Calculated properties

We ran r2SCAN+rVV10 on a HfS3(001) [P2_1/m]/SnTe(110) [Fm-3m] stack and found that its work of interfacial separation is 0.28 J m⁻², its smallest cross-interface atomic separation is 3.42 Å and its interface dipole is 0.24 eV.